Simulation summary

Q: What does r²SCAN give for monoclinic LuSc2S4 (C2/m, No. 12)?
A: The unit-cell volume (14 atoms) is 293.5 Å³.

Task: estimate the r²SCANh result for triclinic TlGa28Al3O48 (P1, No. 1).
Answer: conventional cell volume 835.2 Å³ and number of formula units Z 1

Q: What does PBE+D3 give for CsCl-type NH4Cl (P-43m, No. 215)?
A: The volume of the unit cell is 55.26 Å³ and the number of atoms in the cell is 6.

Q: What does HSE06+D3 give for tetragonal CuHg2AlSe4 (I-4, No. 82)?
A: The volume of the unit cell (16 atoms) is 387.7 Å³.

Task: estimate the GGA-PBEsol result for orthorhombic Mg5TeSe4 (Immm, No. 71).
Answer: cell volume V 427.0 Å³ and number of atoms in the cell 20

Task: estimate the r²SCAN result for LaCoNiAs2 (I-4m2).
Answer: unit cell volume (10 atoms) 176.5 Å³

Task: estimate the PBE+D3(BJ) result for W3VS8 (Pmm2).
Answer: cell volume V (12 atoms) 205.4 Å³

Task: estimate the r²SCAN result for BaMg3SnN4 (Cm).
Answer: unit cell volume (Z = 2) 264.0 Å³ and volume per atom 14.67 Å³